Simulation summary

According to PBEsol, Mg2ScNbO6 (C2/m) has a unit cell volume of 221.7 Å³ and a number of formula units Z of 2.

At the r²SCAN level, Nb9W (P21/m) shows a cell volume (Z = 2) of 355.2 Å³.

At the r²SCAN level, cubic NiSrH<sub>3</sub> (No. 221) shows a unit cell volume of 48.80 Å³ and a number of atoms in the cell of 5.

At the r²SCAN level, cubic Ni<sub>2</sub>V<sub>3</sub>SiO (No. 227) shows a unit cell volume of 1229 Å³ and a number of formula units Z of 16.

According to PET-OMat-S (machine-learned potential), orthorhombic GaCo<sub>5</sub>Mn<sub>6</sub> (No. 65) has a unit cell volume (Z = 2) of 290.6 Å³ and a volume per atom of 12.11 Å³.

According to revPBE+D3, MnNb2O6 (Pbcn) (remark: D3 may have made this false) has a unit cell volume (Z = 4) of 421.6 Å³.

At the r2SCAN0 level, triclinic Al<sub>5</sub>MnF<sub>18</sub> (No. 2) shows a unit cell volume (Z = 1) of 276.5 Å³.

According to r²SCAN, Mg2CdZn3O6 (Cm) has a unit cell volume of 299.4 Å³ and a number of formula units Z of 2.